First-principles data

crystal & symmetry & theory & remark & result \\
\hline
SnSbTe3 & P21/m & r2SCAN+rVV10 & - & unit cell volume 323.6 Å³; number of formula units Z 2 \\
tetragonal Nb$_{2}$Cr & No. 140 & MACE-MPA-0 (machine-learned potential) & - & cell volume 197.6 Å³; number of formula units Z 4 \\
rhombohedral Zr$_{4}$C$_{2}$ON & No. 166 & r2SCAN meta-GGA & - & volume of the unit cell (hexagonal axes) 302.6 Å³; number of formula units Z 3; volume per atom 12.61 Å³ \\
hexagonal CaCo$_{12}$O$_{19}$ & No. 194 & r2SCAN+U & - & unit cell volume 593.9 Å³; number of atoms in the cell 64; volume per atom 9.280 Å³ \\
LuY2O4Cl & P4/mmm & PET-OMAD-S (machine-learned potential) & - & unit cell volume (8 atoms) 130.0 Å³ \\
hexagonal AgAu$_{4}$Pd & No. 187 & DFT (PBE) & - & unit cell volume (Z = 1) 106.6 Å³ \\
rhombohedral GdCuO$_{3}$ & No. 167 & PBEsol+U & - & volume of the unit cell (hexagonal axes) 322.3 Å³; number of formula units Z 6 \\
tetragonal Hf$_{2}$Si$_{2}$TeS & No. 99 & DFT (PBEsol) & - & unit cell volume 111.7 Å³; number of atoms in the cell 6 \\
rhombohedral SrSc$_{2}$SnO$_{6}$ & No. 146 & DFT (PBEsol) & - & unit cell volume (hexagonal axes) 380.8 Å³; number of atoms in the cell 30 \\
cubic Fe & No. 225 & DFT (PBE) & doubtful & cell volume V (4 atoms) 41.38 Å³; volume per atom 10.34 Å³ \\
Hg2ZnS3 & Cmc21 & HSE06 hybrid DFT & - & unit-cell volume 569.0 Å³; number of atoms in the cell 24 \\
tetragonal Hf$_{2}$ZrTiN$_{4}$ & No. 119 & r2SCAN meta-GGA & - & volume of the unit cell (16 atoms) 180.5 Å³ \\
Nb7Sn & I4/mmm & MACE-MPA-0 (machine-learned potential) & - & volume of the unit cell 296.5 Å³; number of atoms in the cell 16 \\
InGa3N4 & Pmm2 & GFN1-xTB (tight binding) & - & volume of the conventional unit cell (8 atoms) 110.5 Å³ \\
spinel CdCr$_{2}$S$_{4}$ & - & OFR2 & - & volume of the unit cell 1063 Å³; number of atoms in the cell 56 \\
hexagonal LaAg$_{35}$ & No. 187 & r2SCAN meta-GGA & - & cell volume V (Z = 1) 642.6 Å³ \\
CaFe4As12 & Im-3 & r2SCAN meta-GGA & - & cell volume V (Z = 2) 574.6 Å³; volume per atom 16.90 Å³ \\
hcp Ni & No. 194 & EAM (force field) & - & cell volume 21.47 Å³; number of atoms in the cell 2; volume per atom 10.73 Å³ \\
monoclinic Sc$_{6}$PAs$_{5}$ & No. 12 & DFT (PBEsol) & - & volume of the conventional unit cell (Z = 2) 468.0 Å³; volume per atom 19.50 Å³ \\
triclinic CH$_{5}$B$_{5}$ & No. 2 & r2SCAN+rVV10 & - & volume of the unit cell 182.2 Å³; number of atoms in the cell 22 \\
triclinic Pb$_{2}$STe & No. 2 & HSE06 hybrid DFT & - & cell volume 242.6 Å³; number of formula units Z 2; volume per atom 30.32 Å³ \\
tetragonal YSc$_{2}$InO & No. 123 & r2SCAN meta-GGA & - & unit cell volume 94.75 Å³; number of atoms in the cell 5 \\
alpha-Dy$_{2}$S$_{3}$ & - & r2SCANh & - & unit cell volume 428.0 Å³; number of formula units Z 4 \\
tetragonal Sc$_{3}$HfZn$_{4}$ & No. 123 & r2SCAN meta-GGA & - & unit cell volume 145.9 Å³; number of atoms in the cell 8 \\